Calculated properties

NbI₅Cl₆ (No. 2); an independent-particle absorption spectrum (r2SCAN+rVV10, shifted to HSE06's gap); double refraction for 589 nm light: 2.594; real refractive index (589 nm): 3.40; calculated blueshift of the optical absorption onset from the electronic band gap: 0.10 eV
Cs2CdTiSe4 (Fddd); an independent-particle absorption spectrum (r2SCAN, shifted to HSE06's gap); double refraction for 589 nm light: 0.129; real refractive index (589 nm): 2.22; calculated blueshift of the optical absorption onset from the electronic band gap: 0.21 eV
2H-LiNbSe₂; an independent-particle absorption spectrum (r2SCAN+rVV10, shifted to HSE06's gap); double refraction for 589 nm light: 1.906; real refractive index (589 nm): 4.87; calculated blueshift of the optical absorption onset from the electronic band gap: 0.69 eV
K2S (Fm-3m); an independent-particle absorption spectrum (r2SCAN+rVV10, shifted to HSE06's gap); double refraction for 589 nm light: 0.000; real refractive index (589 nm): 1.82; calculated blueshift of the optical absorption onset from the electronic band gap: 0.21 eV
Sc₂(CN₂)₃ (No. 12), gap: own, wavelength: 589, thickness: 500; r2SCAN meta-GGA; double refraction for 589 nm light: 1.065; reciprocal dispersive power: 10.4
Hg3TiMoO2F8 (Pc); an independent-particle absorption spectrum (r2SCAN, shifted to HSE06's gap); double refraction for 589 nm light: 0.607; real refractive index (589 nm): 2.14; calculated blueshift of the optical absorption onset from the electronic band gap: 0.02 eV
ordered Ga₀.₅Al₀.₅Se (No. 160); an independent-particle absorption spectrum (r2SCAN+rVV10, shifted to HSE06's gap); double refraction for 589 nm light: 0.017; real refractive index (589 nm): 2.76; calculated blueshift of the optical absorption onset from the electronic band gap: 0.70 eV
LiCuCO₃ (No. 63); an independent-particle absorption spectrum (r2SCAN+rVV10, shifted to HSE06's gap); double refraction for 589 nm light: 0.264; real refractive index (589 nm): 1.94; calculated blueshift of the optical absorption onset from the electronic band gap: 1.02 eV
NaAg₃Te₄ (No. 62); an independent-particle absorption spectrum (r2SCAN+rVV10, shifted to HSE06's gap); double refraction for 589 nm light: 1.346; real refractive index (589 nm): 4.31; calculated blueshift of the optical absorption onset from the electronic band gap: 0.30 eV
In₂ZrBr₆ (No. 148); an independent-particle absorption spectrum (r2SCAN+rVV10, shifted to HSE06's gap); double refraction for 589 nm light: 0.155; real refractive index (589 nm): 2.41; calculated blueshift of the optical absorption onset from the electronic band gap: 0.18 eV
AgTi₂(AsO₄)₃ (No. 167); an independent-particle absorption spectrum (r2SCAN, shifted to HSE06's gap); double refraction for 589 nm light: 0.047; real refractive index (589 nm): 1.94; calculated blueshift of the optical absorption onset from the electronic band gap: 0.06 eV
Zn₂Mo₃O₈ (No. 186); an independent-particle absorption spectrum (r2SCAN, shifted to HSE06's gap); double refraction for 589 nm light: 0.635; real refractive index (589 nm): 2.77; calculated blueshift of the optical absorption onset from the electronic band gap: 0.01 eV
tetragonal SnF₂; an independent-particle absorption spectrum (r2SCAN, shifted to HSE06's gap); double refraction for 589 nm light: 0.035; real refractive index (589 nm): 1.86; calculated blueshift of the optical absorption onset from the electronic band gap: 0.70 eV
GaO (No. 194); an independent-particle absorption spectrum (r2SCAN+rVV10, shifted to HSE06's gap); double refraction for 589 nm light: 0.134; real refractive index (589 nm): 2.32; calculated blueshift of the optical absorption onset from the electronic band gap: 0.21 eV